r²SCAN predicts that intermetallic NaLa$_4$Pd$_{15}$ (space group No. 160) has a net moment per formula unit of 0.00 μB.

r²SCAN gives intermetallic Hf$_2$ReIr (space group No. 225) a net moment per formula unit of 0.00 μB.

r2SCAN+rVV10 gives Sr$_2$AgPI$_2$ (space group No. 194) a net moment per formula unit of 0.00 μB.

r²SCAN gives barium ruthenium oxide (Ba$_2$RuO$_6$) (space group No. 12) a net moment per formula unit of 3.04 μB.

r2SCAN+rVV10 predicts that Mn4Se3S (space group Pm-3m) has a net moment per formula unit of 0.00 μB.

BLYP gives titanium vanadium oxide (TiV$_3$O$_8$) (space group No. 12) (remark: another spin order may be lower) a net moment per formula unit of 3.00 μB.

DFT-LDA gives zirconium phosphide (ZrP$_2$) (space group No. 62) a net moment per formula unit of 0.00 μB.

GGA-PBEsol predicts that Co3NiBeB3 (space group Pmn21) has a net moment per formula unit of 0.00 μB.

r²SCAN gives intermetallic CsPt$_3$Pb$_3$ (space group No. 166) a net moment per formula unit of 0.00 μB.

r2SCAN+rVV10 gives Cs2NaCeCl6 (space group Fm-3m) (remark: the magnetic order is undecided) a net moment per formula unit of 1.0 μB.

r2SCANh predicts that MgZn$_3$Si$_3$As$_6$S (space group No. 146) has a net moment per formula unit of 0.00 μB.

r²SCAN predicts that intermetallic MnPdGa (space group No. 194) has a net moment per formula unit of 4.05 μB.

HSE gives gillespite-type SrCrSi$_4$O$_{10}$ (remark: other calculations of this phase find no net moment) a net moment per formula unit of 4.0 μB.

r²SCAN predicts that RuCo4NiAl2 (space group R-3m) (remark: another spin order may be lower) has a net moment per formula unit of 8.00 μB.

r2SCAN+rVV10 gives Na2BaNpBr8 (space group P2/m) a net moment per formula unit of 0.00 μB.

r²SCAN predicts that Zn$_2$Mn$_2$S$_3$Te (space group No. 6) has a net moment per formula unit of 0.00 μB.

r2SCAN+rVV10 gives WCu$_2$Br$_6$ (space group R$\bar{3}$) (remark: another spin order may be lower) a net moment per formula unit of 2.00 μB.

GGA-PBEsol gives MnCo4Pd (space group P2/m) (remark: another spin order may be lower) a net moment per formula unit of 10.06 μB.

HSEsol gives NaYSiS$_4$ (space group No. 40) a net moment per formula unit of 0.00 μB.

vdW-DF3-opt2 predicts that Heusler Co$_2$TiSn (space group No. 225) has a net moment per formula unit of 2.0 μB.

rMS-RPBEl predicts that TaOsAgO6 (space group P312) (remark: another spin order may be lower) has a net moment per formula unit of 1.99 μB.

OFR2 gives Cr4Fe5 (space group I4/mmm) (remark: another spin order may be lower) a net moment per formula unit of 10.31 μB.

vdW-DF3-opt2 predicts that Ge$_2$TeSe$_2$ (space group No. 129) has a net moment per formula unit of 0.00 μB.

r²SCAN predicts that strontium chromium nitride (Sr$_3$CrN$_4$) (space group No. 61) has a net moment per formula unit of 0.00 μB.

r2SCAN+rVV10 predicts that BiGeTe$_3$ (space group No. 162) has a net moment per formula unit of 0.00 μB.

r²SCAN predicts that Au2MnAl (space group Fm-3m) (remark: the magnetic order is undecided) has a net moment per formula unit of 4.14 μB.

GGA-PBE gives copper sulfide (CuS) (space group No. 227) a net moment per formula unit of 0.00 μB.

r2SCAN+rVV10 predicts that NdNiSi (space group P4/nmm) (remark: 4f moments left out) has a net moment per formula unit of 0.00 μB.

HSE06+D3 gives CdGaAsS (space group No. 160) a net moment per formula unit of 0.00 μB.

r2SCAN+U+rVV10 predicts that Fe$_2$(TeO$_3$)Cl$_2$ (space group No. 11) has a net moment per formula unit of 0.00 μB.

r2SCAN+U gives monoclinic CuO (space group No. 15) a net moment per formula unit of 0.00 μB.

mTASK predicts that copper chromium selenide (CuCrSe$_2$) (space group No. 160) (remark: other calculations of this phase find no net moment) has a net moment per formula unit of 3.0 μB.